Simulation summary

the Boltzmann equation for a metal (r²SCAN, scaled by Ziman's formula, with PBEsol's spin-orbit correction) run on CaIrIn4 [Pmma] finished: Ziman resistivity ρ_e-ph at T = 77 K (r²SCAN plus SOC correction, if any) = 4.66 micro-ohm cm